Computed values

1. delafossite AgInO2 (R-3m): PET-MAD-S 1.6 (machine-learned potential) unit cell volume (hexagonal axes) 176.8 Å³, number of atoms in the cell 12
2. alpha-Sn: DFT-PBE unit cell volume (8 atoms) 294.4 Å³
3. Hf$_3$MoIr$_2$ (#65): mBEEF unit cell volume 202.6 Å³, number of formula units Z 2
4. TbNi10Si2 (P4/nmm): DFT-PBE unit cell volume (Z = 2) 311.2 Å³
5. Ba2GdSbO6 (Fm-3m): DFT (r2SCAN) unit cell volume 612.8 Å³, number of formula units Z 4
6. NaLaTi$_2$O$_6$ (#155): hybrid DFT (HSE06) unit cell volume (hexagonal axes) 342.0 Å³, number of formula units Z 3
7. TaRhGe (Pnma): DFT (r2SCAN) unit cell volume 182.8 Å³, number of atoms in the cell 12
8. AgHg2GaS4 (I-42m): r²SCAN+rVV10 unit cell volume 373.6 Å³, number of formula units Z 2